At the r²SCAN+U level, KFeGaF6 [C2/c] shows a magnetic moment of 0.4 Bohr magnetons per atom.

At the WC level, GaNi₆Mn [P6̄m2] shows a magnetic moment of 0.6 Bohr magnetons per atom.

According to r²SCAN, Cs2NaPbF6 [Fm-3m] has a magnetic moment of 0.0 Bohr magnetons per atom.

At the r²SCAN level, NpIn₃Na₄S₈ [R3̄m] shows a magnetic moment of 0.2 Bohr magnetons per atom.

According to r²SCAN+rVV10, CuYbFrS₃ [Cmcm] has a magnetic moment of 0.0 Bohr magnetons per atom.

According to PBEsol+SOC, Ga₅FeU [P4/mmm] (under uniaxial strain of +2% in the [110] direction) (remark: doubtful) has a magnetic moment of 0.0 Bohr magnetons per atom.

At the r²SCAN+rVV10 level, HfCrNSe₂ [P1̄] (remark: the magnetic order is undecided) shows a magnetic moment of 0.6 Bohr magnetons per atom.

At the r²SCAN level, Au₂Ti₉Si₂C₄N₂ [R3̄m] shows a magnetic moment of 0.0 Bohr magnetons per atom.